InPt2Y2 (P4/mbm)
functional: PBEsol with spin–orbit coupling
resistivity at 300 K (a): 53 μΩ cm
resistivity at 300 K (c): 38 μΩ cm

CeNaFr2F6 (Fm-3m)
functional: hybrid DFT (HSE06)
calculated band gap: 4.1 eV

Sn3SSeTe (Cm)
functional: DFT (PBEsol)
highest zone-centre vibration of the computed cell: 190.4 cm⁻¹

YBi2O4Cl (P4/mmm)
functional: DFT (r2SCAN)
field gradient Vzz (O): 6.50 ×10²¹ V/m²
field gradient's asymmetry (O): 0.95
quadrupole coupling size (O): 4.02 MHz
highest NQR line (O): 1.07 MHz
field gradient Vzz (Cl): 0.57 ×10²¹ V/m²
field gradient's asymmetry (Cl): 0.00

RbGe3As3 (Pnma)
functional: DFT (r2SCAN)
density: 4.38 g/cm³
energy above competing phases: 10 meV/atom
cohesive energy: 3.25 eV/atom

Nb2MoTe6 (C2/m)
functional: MACE-MPA-0 (machine-learned potential)
remark: doubtful: it includes the strain energy of another functional's geometry
energy of formation: -0.4 eV/atom

GaAu2Pd3 (Cmmm)
functional: DFT (r2SCAN)
electrons per atom (filled shells, Pd 4d): 9.4
band centre from the Fermi level (filled shells, Pd 4d): -2.82 eV
electrons per atom (filled shells, Au 5d): 9.7
band centre from the Fermi level (filled shells, Au 5d): -4.14 eV
electrons per atom (filled shells, Ga 4s): 1.2
band centre from the Fermi level (filled shells, Ga 4s): -7.21 eV

AuCrSc2C (P4/mmm), at 4 GPa
functional: r2SCAN+rVV10
remark: doubtful: differences from other cells or methods may come from unequal k-meshes, smearings or other settings
largest spin moment on one atom: 2.273 μB

Sn2PdRuMg2Li2 (P-4m2)
functional: DFT (r2SCAN)
mean Bader charge (Li): 0.85 e
mean Bader charge (Mg): 1.54 e
mean Bader charge (Ru): -1.88 e
mean Bader charge (Pd): -1.66 e
mean Bader charge (Sn): -0.62 e

Ba3BN3 (P4/mmm)
functional: r2SCAN with spin–orbit coupling
remark: The undoped crystal's own electrons and holes change the coefficient by 10 μV/K or more up to 10¹⁸ per cm³ at 600 K and up to 10¹⁹ at 900 K, and the second set's often at heavier doping and lower temperature too. Those values hang on the gap, and on giving electrons and holes the same relaxation time. r2SCAN usually makes a gap too narrow. HSE06 gives these bands a gap of 1.31 eV
undoped Seebeck coefficient with scattering by density of states (600 K): -619 μV/K
undoped Seebeck coefficient with scattering by density of states (900 K): -433 μV/K

Pt7ScY2P3 (I-4m2)
functional: hybrid DFT (HSE06)
calculated band gap: 0.0 eV

Zn2HgBeSe4 (R3m)
functional: DFT (PBEsol)
mean electron mass: 0.06 m_e

Ag2CaS2 (P-3m1)
functional: DFT (r2SCAN)
net moment: 0.0 μB/atom

SnZrSe2Te2 (P3m1), fixed ZrTiSe2Te2 cell
functional: rVV10
density of states within about 0.2 eV of the Fermi level: 0.418 states/eV per atom

1T-TiS2, Nb-for-Ti substitution (Nb_Ti)
functional: r2SCAN+rVV10 with HSE06 band edges
zero phonon line (hole capture at charge 0): 0.35 eV
relaxation energy (hole capture at charge 0): 0.12 eV
emission peak if radiative (hole capture at charge 0): 0.23 eV
emission width at 300 K (hole capture at charge 0): 0.18 eV

Y2FeAlO6 (P21/c)
functional: r2SCAN+U
elastic constant (C11): 340 GPa
elastic constant (C12): 143 GPa
elastic constant (C13): 134 GPa
elastic constant (C22): 323 GPa
elastic constant (C23): 143 GPa
elastic constant (C33): 323 GPa